DFT results

Zn3SeTe2 (P3m1) | Stillinger-Weber (force field) | lowest Γ-point phonon frequency excluding acoustic modes (imaginary reported as negative): 54.82 cm^-1
CIN (R3m), at 3 GPa | HSE06+D3 | lowest Γ-point phonon frequency excluding acoustic modes (imaginary reported as negative): 171.6 cm^-1
SrAg2F8 (I422) | PET-MAD-S 1.6 (machine-learned potential) | lowest Γ-point phonon frequency excluding acoustic modes (imaginary reported as negative): 40.18 cm^-1
HfZrTi2Ni4Ge4 (Pm), +1.12% shear strain between [010] and [001] | PBEsol | lowest Γ-point phonon frequency excluding acoustic modes (imaginary reported as negative): 111.7 cm^-1
Zn3IrAu2 (P4/mmm) | MACE-MPA-0 (machine-learned potential) | lowest Γ-point phonon frequency excluding acoustic modes (imaginary reported as negative): 45.87 cm^-1
Cd2SnO4 (Pbam), -1.2% biaxial strain in the (100) plane | HSE06 | lowest Γ-point phonon frequency excluding acoustic modes (imaginary reported as negative): 77.39 cm^-1
cubic Tl4As3Bi (P-43m) | PBEsol | lowest Γ-point phonon frequency excluding acoustic modes (imaginary reported as negative): 18.16 cm^-1
cubic MgTiCuZn (F-43m) | HSE06 | lowest Γ-point phonon frequency excluding acoustic modes (imaginary reported as negative): 128.2 cm^-1
tetragonal Ta2AgCu (P4mm) | PBEsol | lowest Γ-point phonon frequency excluding acoustic modes (imaginary reported as negative): 118.1 cm^-1
Nb4Mn (I4/m), +3% biaxial strain in the (001) plane, other dimensions held | HSE06 | lowest Γ-point phonon frequency excluding acoustic modes (imaginary reported as negative): 142.0 cm^-1
tetragonal Ta2Mn (I4/mmm) | MACE-MPA-0 (machine-learned potential) | lowest Γ-point phonon frequency excluding acoustic modes (imaginary reported as negative): 141.8 cm^-1
LiK2BiF6 (R-3) | HSE06 | lowest Γ-point phonon frequency excluding acoustic modes (imaginary reported as negative): -25.28 cm^-1